orthorhombic ScSeBr [Pmmn] by r²SCAN+rVV10 → conventional cell volume 160.0 Å³, number of formula units Z 2, volume per atom 26.67 Å³